According to PBE+U, monoclinic LiHgMnF₆ in C2/c, #15 has a cell volume V (Z = 4) of 492.8 Å³.